- KZn2F5 (space group Immm): PET-MAD-S 1.6 (machine-learned potential) unit cell volume (16 atoms) 190.3 Å³
- KHg2F5 (space group Immm): DFT-PBEsol unit cell volume 245.8 Å³, number of atoms in the cell 16
- CeV2O7 (space group Cmc21): DFT-r2SCAN cell volume (Z = 4) 480.8 Å³
- RbCa2Th2Ti4VO16 (space group P-1): DFT-r2SCAN conventional cell volume 664.0 Å³, number of atoms in the cell 52
- BaCaZr2O6 (space group P4/mmm): DFT-PBEsol cell volume V (10 atoms) 142.0 Å³
- CoAl (space group P213): MACE-MPA-0 (machine-learned potential) unit cell volume (8 atoms) 96.61 Å³, volume per atom 12.08 Å³
- HfZrGe2O8 (space group I-4m2): SCAN cell volume 280.8 Å³, number of formula units Z 2
- YCu2 (space group Imma): DFT-r2SCAN unit-cell volume 211.9 Å³, number of formula units Z 4
- rock-salt HfN (space group Fm-3m): DFT-PBE unit cell volume (Z = 4) 93.73 Å³
- CaLaAuCu (space group Amm2): HSE12s unit cell volume (Z = 2) 211.7 Å³
- HfZrTi2O8 (space group C222): SevenNet-l3i5+D3(BJ) (machine-learned potential) cell volume 310.4 Å³, number of formula units Z 2
- IrPt (space group Pm-3m): DFT-PBEsol conventional cell volume 29.71 Å³, number of atoms in the cell 2
- SnMoS4 (space group P-6m2): r²SCAN+rVV10 unit cell volume (6 atoms) 121.0 Å³, volume per atom 20.17 Å³
- Na4ReN2S (space group P4/mmm): DFT-PBEsol cell volume 133.0 Å³, number of formula units Z 1, volume per atom 16.63 Å³
- In5AlAs2P2Sb2 (space group Pm): PET-OMAD-S (machine-learned potential) unit cell volume (12 atoms) 340.1 Å³
- cubic CaF2: SOGGA cell volume 159.5 Å³, number of atoms in the cell 12, volume per atom 13.29 Å³